Calculated properties

IrRhCo4 [F-43m] was studied in DFT-r2SCAN, where its number of 3d electrons per cobalt atom in filled states equals 7.7, its normalized first moment of the occupied Co 3d projected density of states about EF equals -3.35 eV, its number of 4d electrons per rhodium atom in filled states equals 8.4, its normalized first moment of the occupied Rh 4d projected density of states about EF equals -2.84 eV, its number of 5d electrons per iridium atom in filled states equals 8.1 and its normalized first moment of the occupied Ir 5d projected density of states about EF equals -3.10 eV. Within r2SCAN+rVV10, In4Se3 [Pnnm] is found to have a number of 5s electrons per indium atom in filled states of 1.3, a band center ε_5s − E_VBM of occupied In states of -4.77 eV, a number of 5p electrons per indium atom in filled states of 1.5, a number of 4p electrons per selenium atom in filled states of 4.5 and a band center ε_4p − E_VBM of occupied Se states of -3.01 eV. Within DFT-r2SCAN, YPd3Sn2 [P63/mmc] is found to have a number of 5p electrons per tin atom in filled states of 2.7 and a normalized first moment of the occupied Sn 5p projected density of states about EF of -3.52 eV. CeNiB2O6 [R-3] was studied in r2SCAN+U, where its number of 2p electrons per boron atom in filled states equals 1.0, its band center ε_2p − E_VBM of occupied B states equals -4.59 eV, its number of 2p electrons per oxygen atom in filled states equals 4.9 and its band center ε_2p − E_VBM of occupied O states equals -2.96 eV. MnVTa2 [P4/mmm] was studied in DFT-r2SCAN, where its number of 5d electrons per tantalum atom in filled states equals 4.1, its normalized first moment of the occupied Ta 5d projected density of states about EF equals -2.20 eV, its number of 3d electrons per vanadium atom in filled states equals 4.0, its normalized first moment of the occupied V 3d projected density of states about EF equals -1.48 eV, its number of 3d electrons per manganese atom in filled states equals 5.9 and its normalized first moment of the occupied Mn 3d projected density of states about EF equals -1.58 eV. Within r2SCAN+rVV10, HgBaRbBr5 [C2/c] is found to have a number of 4p electrons per bromine atom in filled states of 5.7 and a band center ε_4p − E_VBM of occupied Br states of -0.91 eV. TiMg14CaO16 [P4/mmm] was studied in r2SCAN+U, where its number of 3d electrons per titanium atom in filled states equals 2.6, its band center ε_3d − E_VBM of occupied Ti states equals -1.83 eV, its number of 2p electrons per oxygen atom in filled states equals 5.5 and its band center ε_2p − E_VBM of occupied O states equals -5.80 eV. NbNpCsO6 [Imma] was studied in r2SCAN+U, where its number of 5p electrons per cesium atom in filled states equals 6.0, its band center ε_5p − E_VBM of occupied Cs states equals -6.48 eV, its number of 6d electrons per neptunium atom in filled states equals 1.6, its band center ε_6d − E_VBM of occupied Np states equals -3.24 eV, its number of 5f electrons per neptunium atom in filled states equals 3.5 and its band center ε_5f − E_VBM of occupied Np states equals -1.46 eV.